dhcp Pd (space group P63/mmc); vdW-DF-cx; cell volume: 58.60 Å³; number of atoms in the cell: 4
tetragonal Co2KGe2 (space group #139); r2SCAN meta-GGA; cell volume: 193.6 Å³; number of formula units Z: 2; volume per atom: 19.36 Å³